First-principles data

Q: What does r2SCAN give for Nb2AsS2 (space group R3m)?
A: The ΔEf is -1.03 eV/atom.

Task: estimate the r2SCAN result for LuFe₄P₂ (space group P4₂/mnm).
Answer: ΔEf -0.63 eV/atom

Q: What does r2SCAN give for Zr₄C₂S₃ (space group R3m)?
A: The ΔEf is -1.43 eV/atom.

Task: estimate the r2SCAN+rVV10 result for BaNi2Sb2 (space group C2/m).
Answer: ΔEf -0.61 eV/atom

Task: estimate the r2SCAN result for BaSrTi2O6 (space group R3m).
Answer: ΔEf -3.43 eV/atom

Task: estimate the r2SCAN result for KLaNbMoO₆ (space group C2/c).
Answer: ΔEf -2.81 eV/atom

Q: What does PBE give for Ca₂Pd (space group Fm3̄m)?
A: The ΔEf is -0.49 eV/atom.

Q: What does r2SCAN+rVV10 give for KWO₂N (space group C2/c)?
A: The ΔEf is -1.78 eV/atom.